Calculated properties

We ran r2SCAN+rVV10 on Cu2CdSnSeS3 [#8] and found that its magnetic moment is 0.00 μB per formula unit. When URu2Si2 [I4/mmm] is calculated with BEEF-vdW (remark: in its own antiferromagnetic order), the net magnetic moment is 0.00 μB/formula unit. When YAuSi [#186] is calculated with PBE, the total magnetic moment is 0.00 μB per formula unit. We ran r2SCAN+rVV10 on CsInP2 [#4] and found that its magnetic moment is 0.00 μB/formula unit. We ran r2SCAN on ZnAlMoS4 [#44] and found that its magnetic moment is 0.00 μB per formula unit. When Ag2InRhO4 [P-31m] is calculated with HSE06, the net magnetic moment is 0.00 μB per formula unit. We ran vdW-DF on NaTl2CrCl6 [#164] (remark: other calculations of this phase find no net moment) and found that its magnetic moment is 3.0 μB per formula unit. When Ca2FeN2 [C2/m] is calculated with r2SCAN, the net moment is 0.00 μB/formula unit. We ran r2SCAN on BiSb(PO4)2 [#6] and found that its magnetic moment is 0.00 μB per formula unit. When K2Cu2GeS4 [#1] is calculated with HSE06, the total spin moment per formula unit is 0.00 μB. When SnSF2 [#119] is calculated with r2SCAN+rVV10, the net magnetic moment is 0.00 μB per formula unit. We ran r2SCAN+U on Ba6Mn5O16 [#64] and found that its net magnetic moment is 0.00 μB/formula unit. When CoNi2B2 [C2/m] is calculated with r2SCAN, the net magnetic moment is 0.00 μB per formula unit. We ran r2SCAN on CeRuSn [#12] and found that its net magnetic moment is 0.00 μB per formula unit. When VSi5C5Sn [#8] is calculated with PBE (remark: another spin order may be lower), the magnetic moment is 0.52 μB per formula unit. When HoLa2O4Cl [#123] is calculated with HSE06 (remark: another spin order may be lower), the magnetic moment per formula unit is 4.0 μB. When zinc germanate (Zn2GeO4) [#122] is calculated with PBEsol, the net magnetic moment is 0.00 μB per formula unit. When ScNi4Pd [#216] is calculated with PBE, the total spin moment is 0.00 μB/formula unit. When Sc2Rh4InAl [#123] is calculated with PBEsol, the net moment per formula unit is 0.00 μB. When γ-cesium lead chloride is calculated with r2SCAN+rVV10, the total spin moment per formula unit is 0.00 μB. When LaTa2Ru3 [#160] is calculated with r2SCAN, the total magnetic moment is 0.00 μB per formula unit. When bismuthinite (bismuth sulfide) [#62] is calculated with r2SCAN+rVV10, the net moment m per formula unit is 0.00 μB. We ran r2SCAN+rVV10 on indium(III) selenide (In2Se3) [#9] and found that its magnetic moment is 0.00 μB per formula unit. We ran PBEsol on Nd2MnReGa2 [P-4m2] (remark: another spin order may be lower) and found that its magnetic moment per formula unit is 9.31 μB.